Calculated properties

r2SCAN+rVV10 gives CsPa$_3$O$_8$ [R$\bar{3}$m, no. 166] a volume of the conventional unit cell (hexagonal axes) of 559.1 Å³ and a number of atoms in the cell of 36.
r2SCAN+D3(BJ) predicts that In$_4$GaP$_4$As [Imm2, no. 44] has a unit-cell volume of 495.3 Å³ and a number of atoms in the cell of 20.